DFT results

TiCoZn2 in P21/m by r²SCAN → density of states at the Fermi energy 0.54 per eV per atom
In2NbZr in P4/mmm, #123 by r²SCAN → density of states at the Fermi energy 0.43 per eV per atom
AlAuMn in P4/mmm, #123 by r²SCAN → density of states at the Fermi energy 0.34 per eV per atom
In8Mn4Ca in I4/mmm, #139 by r²SCAN → density of states at the Fermi energy 0.42 per eV per atom
Sn2ZnPdSr in P4/nmm, #129 by r²SCAN → density of states at the Fermi energy 0.36 per eV per atom
WNbSi in Pnma, #62 by r²SCAN → density of states at the Fermi energy 0.56 per eV per atom
Pd2BiO4 in I41/a, #88 by r²SCAN → density of states at the Fermi energy 0.56 per eV per atom
Zn2MgSr in P63/mmc, #194 by r²SCAN → density of states at the Fermi energy 0.49 per eV per atom
Ga2Cu2Sc in P4/nmm, #129 by r²SCAN → density of states at the Fermi energy 0.47 per eV per atom
A15 IrV3 in Pm-3n, #223 by r²SCAN → density of states at the Fermi energy 0.45 per eV per atom
FeCe3Tl3Se8 in R-3m, #166 by r2SCAN+rVV10 → density of states at the Fermi energy 0.93 per eV per atom
AlYLa2 in P4mm, #99 by r²SCAN → density of states at the Fermi energy 0.72 per eV per atom
Ca4AgGa in P4/mmm by r²SCAN → density of states at the Fermi energy 0.83 per eV per atom
YRh4B4 in P42/nmc by r²SCAN → density of states at the Fermi energy 0.47 per eV per atom
BiSnAu4 in F-43m, #216 by r²SCAN → density of states at the Fermi energy 0.29 per eV per atom
Y3Zn9Sn2 in Immm by r²SCAN → density of states at the Fermi energy 0.36 per eV per atom
Ta5NbRh2 in P-4m2 by r²SCAN → density of states at the Fermi energy 0.40 per eV per atom
Ga3La2Si in Pmm2, #25 by r²SCAN → density of states at the Fermi energy 0.38 per eV per atom
Au2PtMg3Y3 in P-62m, #189 by r²SCAN → density of states at the Fermi energy 0.84 per eV per atom
Bi2In8Au in C2/m, #12 by r²SCAN → density of states at the Fermi energy 0.41 per eV per atom
IrRuV2 in Immm, #71 by r²SCAN → density of states at the Fermi energy 0.46 per eV per atom
VZrCuS4 in Imma, #74 by r²SCAN → density of states at the Fermi energy 0.32 per eV per atom
Pb4RaK2 in C2/c, #15 by r²SCAN → density of states at the Fermi energy 0.15 per eV per atom
GaRh5Ca2Si2 in P4/mbm, #127 by r²SCAN → density of states at the Fermi energy 0.26 per eV per atom